Calculated properties

With DFT-r2SCAN, we obtain for NaSi2N3 (#36) a unit cell volume of 252.5 Å³ and a number of formula units Z of 4.
Calculations on PdAgSnSb (#156) with DFT-r2SCAN yield a unit cell volume of 88.36 Å³ and a number of formula units Z of 1.
Calculations on MgBeSe2 (#31) with r²SCAN+rVV10 yield a unit cell volume of 1498 Å³ and a number of formula units Z of 20.
Calculations on LiTl2AlCl6 (#225) with DFT-r2SCAN yield a unit cell volume (Z = 4) of 931.6 Å³ and a volume per atom of 23.29 Å³.
Calculations on NaB3 (#127) with DFT-HSE06 yield a unit cell volume of 158.2 Å³ and a number of atoms in the cell of 16.
With r²SCAN+rVV10, we obtain for zinc tantalate (#136) a unit cell volume of 204.8 Å³ and a number of atoms in the cell of 18.
Calculations on La8PdSn2 (#12) with DFT-r2SCAN yield a unit cell volume (22 atoms) of 719.4 Å³ and a volume per atom of 32.70 Å³.
Calculations on Zr2CIn MAX phase (P63/mmc) with MACE-MPA-0 (machine-learned potential) yield a unit cell volume (8 atoms) of 146.9 Å³.
With DFT-r2SCAN, we obtain for Cd3Zn2S4Se (Imm2) a unit cell volume of 386.5 Å³ and a number of atoms in the cell of 20.
Calculations on CdZnO2 (#123) with PBE+D3 yield a unit cell volume of 47.62 Å³, a number of formula units Z of 1 and a volume per atom of 11.91 Å³.
With MACE-MPA-0 (machine-learned potential), we obtain for KInCu2O4 (Amm2) a unit cell volume (Z = 2) of 214.2 Å³ and a volume per atom of 13.39 Å³.
With DFT-r2SCAN, we obtain for TlThF5 (#12) a unit cell volume of 471.8 Å³ and a number of formula units Z of 4.
With DFT-PBE, we obtain for MgZrRu2 (#225) a unit cell volume (Z = 4) of 260.5 Å³ and a volume per atom of 16.28 Å³.
Calculations on TaB12 (#225) with DFT-r2SCAN yield a unit cell volume (Z = 4) of 392.6 Å³.
With DFT-PBEsol, we obtain for δ′-niobium nitride a unit cell volume (Z = 2) of 41.75 Å³.
Calculations on B4C3 (#176) with DFT-r2SCAN yield a unit cell volume (Z = 2) of 109.6 Å³.
With MACE-MPA-0 (machine-learned potential), we obtain for Co6Zn2BN (#123) a unit cell volume (10 atoms) of 107.0 Å³ and a volume per atom of 10.70 Å³.
Calculations on V5O9 (#15) with DFT-r2SCAN yield a unit cell volume (Z = 4) of 603.1 Å³.
With r²SCANh, we obtain for Cs3Bi2I6Cl3 (#164) a unit cell volume (Z = 1) of 607.2 Å³ and a volume per atom of 43.37 Å³.
With r²SCAN+U, we obtain for Cr2Ti3Sn(PO4)6 (#1) a unit cell volume of 453.6 Å³, a number of formula units Z of 1 and a volume per atom of 12.60 Å³.
Calculations on Zr2Co3NiSi4 (#21) with DFT-r2SCAN yield a unit cell volume of 267.7 Å³ and a number of formula units Z of 2.
With DFT-PBEsol, we obtain for TaSbO5 (#107) a unit cell volume of 257.8 Å³, a number of atoms in the cell of 14 and a volume per atom of 18.41 Å³.
With DFT-PBEsol, we obtain for CaCo2As2 (#139) a unit cell volume (10 atoms) of 157.7 Å³ and a volume per atom of 15.77 Å³.
Calculations on NiF3 (Pm-3m) with MS1 yield a unit cell volume (4 atoms) of 51.80 Å³.